Simulation summary

Rh2Pt5 in C2/m, -1% uniaxial strain along [100]
functional: r²SCAN
longest distance from Pt to its first shell of neighbours: 2.815 Å
mean transverse strain: 0.379 %